K2NpSnO6 (Fm-3m); DFT-r2SCAN; energy above the convex hull: 16 meV per atom; E_coh: 5.09 eV per atom; mass per unit volume: 6.24 g/cm^3; energy of formation including the spin-orbit interaction: -2.476 eV per atom
ThTe2Cl2 (C2/m); r2SCAN+rVV10; intraband plasma frequency: 3.15 eV; r.m.s. Fermi speed: 7.93 ×10⁵ m/s; ρ0 × λ: 44.3 ×10⁻¹⁶ Ω m²; smallest intraband plasma frequency: 0.08 eV; maximum Drude plasma frequency: 4.97 eV; resistivity × MFP along the best axis: 20.7 ×10⁻¹⁶ Ω m²
B2 PdIn; r2SCANh; Debye temperature (ΘD): 244 K
wurtz-stannite Cu2ZnSiS4, vacancy on the Si sublattice; r2SCAN with HSE06 band edges (remark: further charges may be stable); number of singly occupied orbitals in the +2 charge state: 0.00; number of singly occupied orbitals in the -1 charge state: 1; number of singly occupied orbitals in the -2 charge state: 2; number of singly occupied orbitals in the -3 charge state: 1; number of singly occupied orbitals in the -4 charge state: 0.00
8H-SiC, Al replacing C, 2b site (1/3, 2/3, 0.22), under the growth conditions most favorable for the defect; r2SCAN with HSE06 band edges (remark: further charges may be stable); defect formation energy E^f for a mid-gap Fermi level: 7.27 eV
Cs6AuCl5 (C2/m); r2SCAN+rVV10 shifted to the HSE06 gap; zero-frequency electronic refractive index: 1.69; optical dielectric constant: 2.85; n(589 nm): 1.73; optical birefringence (λ → ∞): 0.000; birefringence at a wavelength of 589 nm: 0.001; Vd: 23
GeBi2Se4 (R3m); DFT (LDA); softest optical mode frequency at q = 0 (negative if unstable): 38.43 cm-1
DyNiP (P63/mmc), (0001) surface, ending in half a plane of Dy over Ni; DFT-r2SCAN; azimuthally averaged tensile surface stress: -0.1 N/m
Ca2Au3Ga2 (C2/m); DFT-r2SCAN; imaginary part of the interband dielectric function at 3 eV: 7.3; imaginary part of the interband dielectric function at 5 eV: 5.6
diamond-cubic C, Ag diffusing interstitially, 1+ charge state; DFT-r2SCAN; E_mig for 3D diffusion: 4.23 eV
stannite Cu2CdGeTe4; r2SCAN+rVV10; energy above the convex hull: 13 meV per atom; E_coh: 3.16 eV per atom; mass per unit volume: 6.06 g/cm^3; energy of formation including the spin-orbit interaction: -0.193 eV per atom [lab value: density = 6.05 g/cm³ (tetragonal)]
a-Ta2O5 deposited on GaP; dielectric-dependent PBE0 (remark: a learned potential made the glass; this method failed its lab check); calculated band-gap energy of the gate insulator: 5.679 eV
Nb2V3Ru (R-3m); DFT-r2SCAN; bulk modulus B: 220 GPa
2H-WS2, Se replacing S, defect formation energy minimized over growth conditions; r2SCAN+rVV10 with HSE06 band edges; defect formation energy of the 0 charge state for EF at the valence band edge: 0.02 eV
Sr3Pt4Sb4 (Immm); r2SCAN+rVV10; avg. Bader vol. (Sr): 19.6 Å3; avg. Bader vol. (Pt): 28.6 Å3; avg. Bader vol. (Sb): 26.6 Å3
Cs2InCrF6 (Fm-3m); DFT-HSE06; calculated VBM–CBM gap: 4.49 eV
Cs4Pd(PO4)2 (P-1); DFT-r2SCAN; average QTAIM charge of Cs: 0.89 e; average QTAIM charge of Pd: 0.79 e; average QTAIM charge of P: 3.82 e; average QTAIM charge of O: -1.50 e
BaLaAgO3 (P21/m); DFT-r2SCAN; bulk modulus B: 78 GPa
Cs2KMn(CN)6 (P21/c); DFT-HSE06; calculated direct gap Eg^dir: 2.66 eV
Cd3PI3 (Cmc21); DFT-r2SCAN; mass per unit volume: 4.83 g/cm^3; E_hull (compound itself excluded from the hull): -1 meV per atom; E_coh: 2.02 eV per atom
K2SbF6 (P42/mnm), Mössbauer signal from 121Sb nuclei; DFT-r2SCAN; Sb Mössbauer isomer shift with respect to InSb: -2.63 mm/s; e²qQ for Sb: -1.20 mm/s; zz component of the Sb electric-field-gradient tensor in its principal axis system: 2.73 ×10²¹ V/m²; asymmetry parameter of the electric field gradient at Sb: 0.57
BaPd4SbAs2 (P4/mmm); DFT-r2SCAN; Ba 5d projected DOS at the Fermi level (states/eV per Ba atom): 0.34; Pd 4d projected DOS at the Fermi level (states/eV per Pd atom): 0.37; Sb 5s projected DOS at the Fermi level (states/eV per Sb atom): 0.048; Sb 5p projected DOS at the Fermi level (states/eV per Sb atom): 0.55; As 4s projected DOS at the Fermi level (states/eV per As atom): 0.053; As 4p projected DOS at the Fermi level (states/eV per As atom): 0.46
IrTe2 (Pnnm); r2SCAN, for the best-conducting or the mean polarisation (remark: above a zero of ε1 at 1.22 eV that is too damped to count); lowest plasmon energy (best-conducting or mean polarization): 20.33 eV
CaAl2B2O7 (R32); DFT-HSE06; calculated VBM–CBM gap: 6.50 eV